Computed values

HfMoGe [Pnma], +0.5% uniaxial strain along [010] | r2SCAN | first-shell Hf bond distance (max.): 3.135 Å | average lateral strain: -0.172 %